Simulation summary

compound	space group	case	theory	remark	result
TlCuThSe3	Cmcm	vacant Se site, at (0, 0.37, 0.57), Wyckoff 8f	r2SCAN+rVV10 with HSE06 band edges	further charges may be stable	unpaired electrons (charge +2) 0.00; unpaired electrons (charge +1) 1; unpaired electrons (charge 0) 0.00
(Ta2O5)0.852(ZrO2)0.148 glass	-	-	r2SCAN+rVV10	a learned potential made the glass	harmonic heat capacity (500 K) 0.356 J/(g K); harmonic heat capacity (600 K) 0.369 J/(g K)
MgMnCm2O6	P21/c	-	r2SCAN+U	-	quadrupole coupling size (Mn) 5.54 MHz; highest NQR line (Mn) 1.60 MHz
FeRh2Pt	I-4m2	-	SevenNet-0 (machine-learned potential)	-	shear modulus (Hill average) 61.83 GPa; Young's modulus (Hill average) 169.3 GPa; elastic constant C11 255.0 GPa; elastic constant C12 190.5 GPa; elastic constant C13 194.3 GPa; elastic constant C33 280.2 GPa
Mn4ZnSiC2	P-6m2	-	r2SCAN	-	colour CIELAB (L*) 79; colour CIELAB (a*) -3; colour CIELAB (b*) 6; colour CIELAB (C*) 6
ErNbN2	P63/mmc	-	HSE06	4f levels left out	computed band gap 0.5 eV
Y2PdZn2	C2/m	-	r2SCAN	-	volume 21 Å³ per atom
Cu6MnTaS8	P-4m2	-	r2SCAN	-	distance to the next valence band of its spin 0.00 eV
BaCaTaN3	Cmcm	holes	r2SCAN + spin-orbit coupling	-	Seebeck coefficient at 600 K (doping 1e+18 per cm³) 765 μV/K; Seebeck coefficient at 600 K (doping 1e+19 per cm³) 567 μV/K; Seebeck coefficient at 600 K (doping 1e+20 per cm³) 370 μV/K; Seebeck coefficient at 600 K (doping 1e+21 per cm³) 182 μV/K
CaPbCr2O8	P-3m1	-	r2SCAN	-	electron mass (in the ab plane) 1.3 m_e; electron mass (along c) 8.7 m_e
RuAl (110) on top of Ta-ended ε-TaN-structured TaN (0001)	-	-	r2SCAN+rVV10	this method failed its lab check	work of separation 5.35 J/m²; work of adhesion (at most twice the metal's surface energy) 5.35 J/m²; contact angle 11 degrees
vacancy-ordered double perovskite Cs2TeCl6	Fm-3m	holes in the valence band	HSE06 + spin-orbit coupling	-	highest power factor over relaxation time (300 K) 20 ×10¹⁰ W/(m K² s); highest power factor over relaxation time (600 K) 28 ×10¹⁰ W/(m K² s); highest power factor over relaxation time (900 K) 30 ×10¹⁰ W/(m K² s)
huntite-type YAl3(BO3)4	-	Mg at the Y position	DD-RSH-CAM	further charges may be stable	transition level above valence band (0/-1) 2.15 eV; transition level below conduction band (0/-1) 7.49 eV
KUBr5	C2/c	-	r2SCAN+U shifted to the HSE06 gap	-	refractive index at long wavelengths 1.75; electronic permittivity 3.05; refractive index at 589 nm 1.79; birefringence at long wavelengths 0.073; birefringence at 589 nm 0.086; Abbe number 23
C4H6HgN8S2	P21/c	-	r2SCAN + spin-orbit coupling	-	valence spin splitting 0.00 meV; valence spin splitting coefficient α 0.00 eV Å; conduction spin splitting 0.00 meV; conduction spin splitting coefficient α 0.00 eV Å
MnNpCl5	C2/c	-	r2SCAN+U+rVV10	-	energy of formation -1.9 eV per atom
NaCaGeO3(OH)	P21	-	r2SCAN	-	gap slope with pressure 58.5 meV/GPa; computed gap slope with log volume -4.77 eV; computed least direct gap slope with log volume -4.97 eV; hydrostatic bulk modulus 81.6 GPa
Sr2RhPdBi2	Ibam	-	r2SCAN+rVV10	-	nearest neighbours (Rh–Bi) 2.78 Å; nearest neighbours (Pd–Bi) 2.84 Å; nearest neighbours (Sr–Pd) 3.22 Å
YMgRh4	F-43m	-	r2SCAN	-	shear modulus 65.9 GPa; Young's modulus 175 GPa; Poisson ratio 0.33; density 8.67 g/cm³; hydrostatic bulk modulus 167 GPa; universal anisotropy index 0.35
Pu2Ru2CP2	C2/m	-	r2SCAN	-	resistivity times mean free path along worst axis 49.0 ×10⁻¹⁶ Ω m²
Ag4ZrTe3S	Cm	-	HSE06	-	density 5.949 g/cm³; mean distance to the nearest neighbour 2.628 Å; lattice constant a 8.992 Å; lattice constant b 9.187 Å; lattice constant c 7.675 Å; β of the conventional cell 124.4 °
MgBe2(PO4)2	P-3	-	HSE06	-	computed least direct gap 8.21 eV
PrOBr	P4/nmm	-	r2SCAN+rVV10	-	rms displacement along one axis at 0 K (Pr) 0.033 Å; rms displacement along one axis at 0 K (O) 0.054 Å; rms displacement along one axis at 0 K (Br) 0.046 Å
RuPt	P4/mmm	-	LDA	without LO-TO splitting	top optical phonon 217 cm⁻¹
Sr2CuO2(CO3)	I4/m	-	r2SCAN+U	-	energy above hull 19 meV/atom; density 4.81 g/cm³
ordered Ga0.875Al0.125P	F-43m	-	r2SCAN	signs depend on the cell's orientation	Pockels coefficient (r41) 1.34 pm/V
Sc4Nb2Al3C3	C2/c	-	r2SCAN	-	density 4.08 g/cm³
Y3AuGa3	C2/m	-	r2SCAN	-	resistivity times mean free path along worst axis 59.2 ×10⁻¹⁶ Ω m²
H-type La2Si2O7	P-1	F on O's site, site 2i at 0.06 0.98 0.15, in the growth that favours it most	r2SCAN with HSE06 band edges	further charges may be stable	formation energy with Fermi level at valence band top (charge +1) -3.59 eV; formation energy with Fermi level at valence band top (charge 0) 2.27 eV; formation energy with Fermi level at valence band top (charge -1) 6.31 eV
WCoNi2	Cmcm	-	r2SCAN	-	largest spin moment within a sphere 1.07 μB
Fe3Pt2	P-3m1	-	LDA	-	density of states within about 0.2 eV of the Fermi level 1.156 states/eV per atom; spin polarisation near the Fermi level -79.35 %; largest spin moment on one atom 2.923 μB
ZnZrF6	P-31c	-	PBEsol	-	volume 14 Å³ per atom